DFT results

Calculations on PdNiLi₄O₆ in #5 with r2SCAN+U yield a distance to the convex hull of 4 meV per atom and a D_calc of 4.74 g/cc. Calculations on Ac2GeMoO8 in I-4 with r2SCAN yield a distance to the convex hull of 0.0 meV per atom, a cohesive energy of the solid of 6.15 eV/atom, a D_calc of 7.06 g/cc and an E_form (SOC) of -2.871 eV/atom. Calculations on CrSrTlF₆ in #74 with r2SCAN+U yield a distance to the convex hull of 36 meV per atom, a D_calc of 5.14 g/cc and an E_form (SOC) of -3.177 eV/atom. Calculations on SnAg₂Te₃ in #9 with r2SCAN+rVV10 yield a distance to the convex hull of 39 meV per atom, a cohesive energy of the solid of 3.01 eV/atom, a D_calc of 6.05 g/cc and an E_form (SOC) of -0.116 eV/atom. As measured, Fe2NiO4 (trevorite, Fd-3m) has a density of 5.37 g/cm³ (X-ray). With r2SCAN+U, we obtain for inverse spinel Fe₂NiO₄ in #74 a distance to the convex hull of 0.0 meV per atom and a D_calc of 5.34 g/cc. Calculations on ScPb₂KCl₈ in #10 with r2SCAN+rVV10 yield a distance to the convex hull of 64 meV per atom, a cohesive energy of the solid of 3.72 eV/atom, a D_calc of 3.65 g/cc and an E_form (SOC) of -1.850 eV/atom. Calculations on V₄MnS₈ in #194 with r2SCAN yield a distance to the convex hull of 28 meV per atom, a cohesive energy of the solid of 4.61 eV/atom and a D_calc of 3.84 g/cc. Experiment gives CaMg3C4O12 (R32) a density of 2.88 g/cm³ (huntite, X-ray). With r2SCAN, we obtain for CaMg₃C₄O₁₂ in #155 a distance to the convex hull of 5 meV per atom, a cohesive energy of the solid of 5.85 eV/atom and a D_calc of 2.89 g/cc.